Simulation summary

Calculations on In₂BiSbO₄ (P2/m, No. 10) with DFT-PBEsol yield a ΔH_mix relative to InBiO₂ (R-3m) and InSbO₂ (R-3m) of -2.504 meV per atom.